DFT results

Crystal  Symmetry  Theory  Result
As4 Ca1 Ir4 La1  P4/mmm  PET-OMat-S (machine-learned potential)  cell volume V (10 atoms) 195.3 Å³
Ag2Cr2GeS6  C2/m  r²SCAN  cell volume V 455.8 Å³; number of formula units Z 2
Cs2CaCd2S4  C2/m  HSE06  unit cell volume 531.7 Å³; number of atoms in the cell 18
BiAsS  Pnma  r²SCAN  cell volume (Z = 4) 307.5 Å³
Zn2GeSiSb4  I-4  HSE06  cell volume V (16 atoms) 449.9 Å³
Ge2 Hf2 Ni1 Pt1  R3m  TPSS  unit-cell volume (hexagonal axes, Z = 3) 322.3 Å³
Fe1 I1 Na1 O6  P312  r²SCAN+rVV10  conventional cell volume (9 atoms) 108.3 Å³; volume per atom 12.03 Å³
Ga1 Li1 S1 Se1  I2<sub>1</sub>2<sub>1</sub>2<sub>1</sub>  PBEsol  volume of the conventional unit cell (16 atoms) 340.0 Å³; volume per atom 21.25 Å³
ordered ZnSe<sub>0.25</sub>Te<sub>0.75</sub>  I-42m  PET-MAD-S 1.6 (machine-learned potential)  volume of the unit cell 431.5 Å³; number of atoms in the cell 16
Ge7 Sn5  P3  GFN1-xTB (tight binding)  volume of the unit cell (12 atoms) 329.0 Å³; volume per atom 27.42 Å³
I6 Li1 Tl2 Y1  Fm-3m  HSE06  cell volume 1651 Å³; number of formula units Z 4; volume per atom 41.27 Å³
ordered Mg<sub>0.5</sub>Cd<sub>0.5</sub>Se  I-42d  AM05  unit cell volume 439.8 Å³; number of atoms in the cell 16